DFT results

Ti4CoP [I422]; PET-OMat-S (machine-learned potential); volume of the unit cell: 175.9 Å³; number of atoms in the cell: 12
delta-Al<sub>3</sub>Pd<sub>2</sub>; DFT (PBEsol); unit cell volume (5 atoms): 78.90 Å³; volume per atom: 15.78 Å³
Na<sub>2</sub>ScTl [Fm-3m]; DFT (r2SCAN); unit cell volume (16 atoms): 390.9 Å³; volume per atom: 24.43 Å³
Ta<sub>5</sub>MoC<sub>6</sub> [P-3m1]; PET-MAD-S 1.6 (machine-learned potential); conventional cell volume: 131.6 Å³; number of formula units Z: 1; volume per atom: 10.97 Å³
CaSnF<sub>6</sub> [Fm-3m]; DFT (PBEsol); conventional cell volume (Z = 4): 600.2 Å³
LaCuSi [P6<sub>3</sub>/mmc]; DFT (PBEsol); conventional cell volume: 124.3 Å³; number of atoms in the cell: 6
TaO(PO4) [P212121]; DFT (r2SCAN); cell volume: 401.5 Å³; number of atoms in the cell: 28
alpha-Sb<sub>5</sub>O<sub>7</sub>I; vdW-DF3-opt2; unit cell volume: 983.8 Å³; number of formula units Z: 4; volume per atom: 18.92 Å³
ordered MgSe<sub>0.5</sub>S<sub>0.5</sub> [P-4m2]; WC; volume of the unit cell (4 atoms): 97.18 Å³
Mo<sub>8</sub>Pd [I4/mmm]; SevenNet-0 (machine-learned potential); volume of the unit cell: 284.6 Å³; number of formula units Z: 2
B1 RbBr; DFT (PBEsol); unit-cell volume (8 atoms): 321.1 Å³; volume per atom: 40.13 Å³
GaIn<sub>5</sub>N<sub>6</sub> [Amm2]; DFT (r2SCAN); unit cell volume: 342.3 Å³; number of formula units Z: 2